DFT-r2SCAN run on BaGeO2(SO4) in P21/c finished: volume of the unit cell (Z = 8) = 1053 Å³, volume per atom = 14.63 Å³
rev-vdW-DF2 run on SnK2As2S6 in #147 finished: volume of the unit cell = 281.2 Å³, number of formula units Z = 1, volume per atom = 25.56 Å³
DFT-r2SCAN run on Al2Co2Y in #139 finished: volume of the unit cell = 324.2 Å³, number of formula units Z = 4
DFT-r2SCAN run on Mn3Cr2O8 in C2/m finished: volume of the unit cell = 276.4 Å³, number of formula units Z = 2, volume per atom = 10.63 Å³